DFT results

crystal  symmetry  functional  result
Fr2AsBr5  I4mm  HSE06  calculated direct band gap 3.60 eV; calculated electronic band gap E_g with SOC included 3.33 eV; calculated direct band gap with SOC 3.55 eV
BaPtGe  P213  PBEsol+SOC  unscreened plasma energy ħω_pl 2.2 eV; ⟨v_F²⟩^(1/2) 0.47 ×10⁶ m/s; N_↑(E_F) + N_↓(E_F) 0.22 per eV per atom; electron–phonon mass-enhancement parameter λ 0.20; transport electron-phonon coupling constant 0.19; energy below which phonons contribute 50% of the transport coupling constant λ_tr 11 meV
interface of Mg0.1875Zn0.8125Se with Zn0.25Mg0.75S0.9375Te0.0625 on a (001) ZnSe substrate  -  HSE06+SOC  E_c(second layer) - E_c(first layer) 0.351 eV; E_v(first layer) - E_v(second layer) 0.558 eV; calculated E_g(first layer) 2.490 eV; calculated E_g(second layer) 3.399 eV
BaSrW2O8  I-4m2  PET-OMAD-S (machine-learned potential)  min. optical phonon freq. at Γ (imag. as negative) 50.59 1/cm